First-principles data

| Formula | Space group | System | Functional | Remark | Result |
|---|---|---|---|---|---|
| RuHf$_{3}$CN$_{3}$ | No. 221 | in the Hf$_{3}$ZrCN$_{3}$ lattice | DFT-r2SCAN | - | density of states N(E) averaged over approximately E$_{F}$ ± 0.2 eV 0.242 states/eV per atom; largest atomic spin magnetic moment 0.000 Bohr magnetons |
| SnPbAl$_{2}$Rb$_{2}$ | No. 99 | +6.75% shear deformation between [110] and [001] | DFT-HSE06 | doubtful | density of states N(E) averaged over approximately E$_{F}$ ± 0.2 eV 0.112 states/eV per atom |
| (0001) Zn$_{3}$Mg$_{4}$ surface | No. 176 | d$_{slab}$ = 9.2 Å | optB88-vdW | - | density of states N(E) averaged over approximately E$_{F}$ ± 0.2 eV 0.340 states/eV per atom |
| (110) PtPS surface | No. 198 | d$_{slab}$ = 8.2 Å | DFT-PBEsol | - | density of states N(E) averaged over approximately E$_{F}$ ± 0.2 eV 0.320 states/eV per atom |
| RuCo3Cu | R3m | - | DFT-PBEsol | - | density of states N(E) averaged over approximately E$_{F}$ ± 0.2 eV 1.154 states/eV per atom; spin polarization near the Fermi level -33.41 %; largest atomic spin magnetic moment 1.653 Bohr magnetons |
| CuPdCo$_{4}$ | No. 174 | -0.8% [11$\bar{2}$0] uniaxial strain | DFT-r2SCAN | - | density of states N(E) averaged over approximately E$_{F}$ ± 0.2 eV 0.724 states/eV per atom; spin polarization near the Fermi level -62.61 %; largest atomic spin magnetic moment 1.950 Bohr magnetons |
| Al$_{2}$ZnW | No. 119 | - | HSEsol | - | density of states N(E) averaged over approximately E$_{F}$ ± 0.2 eV 0.088 states/eV per atom |
| GaZnHfSc | No. 99 | - | MS0 | - | density of states N(E) averaged over approximately E$_{F}$ ± 0.2 eV 0.361 states/eV per atom; average Fermi velocity 3.217 10⁵ m/s |